When Cu2GeTe3 (space group Imm2) (partner: sapphire(0001), face: (1 0 1)) is calculated with r2SCAN+rVV10, the work of adhesion to sapphire(0001) by r2SCAN+rVV10 is 0.66 J/m² and the wetting ratio with sapphire(0001) by r2SCAN+rVV10 is 0.71.